Computed values

| Crystal | Symmetry | Theory | Remark | Cp(300 K) from r2SCAN [J/(mol K)] |
|---|---|---|---|---|
| Nd2Zn6SnGe2 | No. 38 | r2SCAN, quasi-harmonic to first order, at constant pressure, with the electrons' part, if any | - | 275 |
| LuZrO3F | No. 4 | r2SCAN, quasi-harmonic to first order, at constant pressure, with the electrons' part, if any | - | 120.0 |
| Sr2InOsO6 | P21/c | r2SCAN, quasi-harmonic to first order, at constant pressure, with the electrons' part, if any | - | 206 |
| stannite-type Cu2CdSiTe4 | - | r2SCAN+rVV10, quasi-harmonic to first order, at constant pressure, with the electrons' part, if any | - | 191.2 |
| KLi3PbO4 | No. 2 | r2SCAN, quasi-harmonic to first order, at constant pressure, with the electrons' part, if any | - | 181.8 |
| BaGe4O9 | No. 150 | r2SCAN, quasi-harmonic to first order, at constant pressure, with the electrons' part, if any | - | 252 |
| ScCo2Sn2 | Pmmn | r2SCAN, quasi-harmonic to first order, at constant pressure, with the electrons' part, if any | - | 122.0 |
| inverse perovskite La3InO | - | r2SCAN+rVV10, quasi-harmonic to first order, at constant pressure, with the electrons' part, if any | - | 122.0 |
| Ga4AsP3 | No. 215 | r2SCAN, quasi-harmonic to first order, at constant pressure, with the electrons' part, if any | - | 177.6 |
| Ag6ZnSi | No. 187 | r2SCAN, quasi-harmonic to first order, at constant pressure, with the electrons' part, if any | - | 210.4 |
| Zr3Cu4Si4 | Immm | r2SCAN, quasi-harmonic to first order, at constant pressure, with the electrons' part, if any | - | 255 |
| Cu3Si | No. 194 | r2SCAN, quasi-harmonic to first order, at constant pressure, with the electrons' part, if any | - | 97.2 |
| Cu4AgSn | No. 216 | r2SCAN, quasi-harmonic to first order, at constant pressure, with the electrons' part, if any | - | 151.8 |
| Pb2TeSe | No. 166 | r2SCAN, quasi-harmonic to first order, at constant pressure, with the electrons' part, if any | - | 105.2 |
| Cd2MnTe3 | No. 156 | r2SCAN, quasi-harmonic to first order, at constant pressure, with the electrons' part, if any | - | 145.8 |
| Pr4CoNi | No. 26 | r2SCAN, quasi-harmonic to first order, at constant pressure, with the electrons' part, if any | - | 152.4 |
| Cs2AgNbTe4 | No. 2 | r2SCAN+rVV10, quasi-harmonic to first order, at constant pressure, with the electrons' part, if any | - | 200.0 |
| beta-Ge3N4 | - | r2SCAN, quasi-harmonic to first order, at constant pressure, with the electrons' part, if any | - | 115.5 |
| CrZn5 | No. 65 | r2SCAN, quasi-harmonic to first order, at constant pressure, with the electrons' part, if any | - | 150.6 |
| AlSiP3 | No. 62 | r2SCAN, quasi-harmonic to first order, at constant pressure, with the electrons' part, if any | - | 103.5 |
| Hf3Zr2Si4 | P41212 | r2SCAN, quasi-harmonic to first order, at constant pressure, with the electrons' part, if any | - | 207.0 |
| D023-ZrGa3 | - | r2SCAN, quasi-harmonic to first order, at constant pressure, with the electrons' part, if any | - | 98.0 |
| AlSiS | No. 166 | r2SCAN+rVV10, quasi-harmonic to first order, at constant pressure, with the electrons' part, if any | relaxed again to a c axis 7% shorter than its try's | 62.1 |
| TaNb3Be4B4 | No. 187 | r2SCAN, quasi-harmonic to first order, at constant pressure, with the electrons' part, if any | - | 196 |